First-principles data

| Formula | Symmetry | Functional | Result |
|---|---|---|---|
| rocksalt NbC | Fm3̄m | WC | unit cell volume 88.99 Å³; number of atoms in the cell 8 |
| MgCd2Hg3S6 | P3m1 | DFT (PBEsol) | unit cell volume (Z = 1) 297.2 Å³ |
| YPd₅Al | P4/mmm | r2SCAN meta-GGA | unit cell volume 117.4 Å³; number of formula units Z 1 |
| A15 Nb₃Pb | - | PET-MAD-S 1.6 (machine-learned potential) | unit cell volume 154.1 Å³; number of atoms in the cell 8; volume per atom 19.26 Å³ |